Computed values

| Compound | Space group | Method | Result |
|---|---|---|---|
| Cd4AgAl3 | P4/mmm | HSE06 | unit cell volume (Z = 1) 157.5 Å³; volume per atom 19.69 Å³ |
| Au4Zn2Sn3 | C2/m, no. 12 | r2SCAN | conventional cell volume (18 atoms) 376.6 Å³; volume per atom 20.92 Å³ |